{"compound": "Bi2Mo3O12", "space_group": "P21/c", "system": "Mo antisite on the Bi site, 4e (0.09, 0.13, 0.42)", "method": "r²SCAN with HSE06 band edges", "remark": "further charges may be stable", "E(3+/2+) - E_VBM [eV]": 1.98, "E_CBM - E(3+/2+) [eV]": 1.70, "E(2+/+) - E_VBM [eV]": 2.25, "E_CBM - E(2+/+) [eV]": 1.44, "E(+/−) - E_VBM [eV]": 2.77, "E_CBM - E(+/−) [eV]": 0.91}
{"compound": "TiSn9O20", "space_group": "C2/m", "system": "Al on Ti's site", "method": "hybrid DFT (HSE06)", "remark": "further charges may be stable", "acceptor ionization energy (0/−) [eV]": 0.64, "E_CBM - E(0/−) [eV]": 2.63}
{"compound": "Cu2InO4Sc", "space_group": "P-3m1", "system": "H at an interstitial site", "method": "r²SCAN with HSE06 band edges", "E(+/0) - E_VBM [eV]": 1.14, "donor ionization energy (+/0) [eV]": 0.97}
{"compound": "AlNOZn", "space_group": "Pmc21", "system": "substitutional Si impurity at the Al site", "method": "DD-RSH-CAM", "E(+/0) - E_VBM [eV]": 4.41, "donor ionization energy (+/0) [eV]": 0.05}
{"compound": "glassy Y2O3", "system": "C at an interstitial site, arithmetic mean over sites", "method": "hybrid DFT (HSE06)", "remark": "this method failed its lab check; a learned potential made the glass; often metastable", "E(+/0) - E_VBM [eV]": 3.54, "donor ionization energy (+/0) [eV]": 1.62}
{"compound": "Ba2TiSnO6", "space_group": "Fm-3m", "system": "La on Ba's site", "method": "r²SCAN with HSE06 band edges", "remark": "further charges may be stable", "E(+/0) - E_VBM [eV]": 3.74, "donor ionization energy (+/0) [eV]": 0.74}
{"compound": "O4SiZr", "space_group": "I41/amd", "system": "substitutional N impurity at the O site", "method": "DFT (r2SCAN)", "remark": "N_O(+5) can rearrange into a lower defect; N_O(+5) may not be converged; the host may rearrange around N_O(+4); the host may rearrange around N_O(+5)", "E(5+/4+) - E_VBM [eV]": -0.11}
{"compound": "B3O8Rb2Sb", "space_group": "P21/c", "system": "substitutional Dy impurity at the Rb site, 4e (0.21, 0.1, 0.42)", "method": "hybrid DFT (HSE06)", "remark": "further charges may be stable; 4f levels left out", "E(2+/0) - E_VBM [eV]": 2.94, "E_CBM - E(2+/0) [eV]": 2.73}
{"compound": "MoO12Sc6", "space_group": "R-3", "system": "substitutional Mg impurity at the Sc site", "method": "r²SCAN with HSE06 band edges", "E(2+/+) - E_VBM [eV]": 0.82, "E_CBM - E(2+/+) [eV]": 2.98, "E(+/−) - E_VBM [eV]": 0.98, "E_CBM - E(+/−) [eV]": 2.82}
{"compound": "ordered Hf0.875Zr0.125O2", "space_group": "P1", "system": "H at an interstitial site", "method": "DD-RSH-CAM", "E(+/−) - E_VBM [eV]": 4.72, "E_CBM - E(+/−) [eV]": 2.23}
{"compound": "AsFS", "space_group": "P21/m", "system": "As antisite on the S site", "method": "r²SCAN+rVV10 with HSE06 band edges", "acceptor ionization energy (0/−) [eV]": 2.13, "E_CBM - E(0/−) [eV]": 1.32}
{"compound": "Cd8Te7Se", "space_group": "F-43m", "system": "In on Cd's site, site 16e at 0.13 0.13 0.13", "method": "hybrid DFT (HSE06)", "E(+/0) - E_VBM [eV]": 1.39, "donor ionization energy (+/0) [eV]": 0.01}
{"compound": "scheelite CaO4W", "system": "O monovacancy", "method": "DD-RSH-CAM", "remark": "further charges may be stable", "E(2+/+) - E_VBM [eV]": 3.32, "E_CBM - E(2+/+) [eV]": 4.01, "E(+/0) - E_VBM [eV]": 4.60, "donor ionization energy (+/0) [eV]": 2.74}
{"compound": "BiS3Sc", "space_group": "P21/m", "system": "H at an interstitial site", "method": "hybrid DFT (HSE06)", "E(+/−) - E_VBM [eV]": 1.58, "E_CBM - E(+/−) [eV]": 0.23}
{"compound": "4H-CSi", "system": "F at an interstitial site paired with a substitutional vanadium impurity at the Si site", "method": "DFT (r2SCAN)", "E(2+/+) - E_VBM [eV]": 0.58, "E(+/0) - E_VBM [eV]": 0.30, "acceptor ionization energy (0/−) [eV]": 1.28, "E(−/2−) - E_VBM [eV]": 2.13}
{"compound": "Ba4O10Ti3", "space_group": "Fmm2", "system": "O self-interstitial", "method": "r²SCAN with HSE06 band edges", "E(2+/0) - E_VBM [eV]": 0.30, "E_CBM - E(2+/0) [eV]": 3.54, "E(0/2−) - E_VBM [eV]": 2.23, "E_CBM - E(0/2−) [eV]": 1.61}